DFT results

At the r2SCAN+rVV10 level, the TaS2Cl2 homobilayer shows an out-of-plane interlayer stiffness of 47.1 GPa/nm, a tangential interface stiffness (K_t) of 12.1 GPa/nm and a z_min(upper-layer nuclei) − z_max(lower-layer nuclei) of 2.18 angstrom.
According to DFT-r2SCAN, ScIrAl5 [P4/mmm] has a V/N of 17.0 Å³ per atom.
At the TASK level, Mn2Ir4TlAl [P4/mmm, no. 123] (remark: not the ground state) shows a net magnetic moment μ of 0.92 μ_B/atom.
At the DFT-r2SCAN level, FrCaBO3 [P213] (at 300 K) shows a frequency ω at which the normalized cumulative κ_L of 100 nm grains reaches 50% of 33 cm^-1.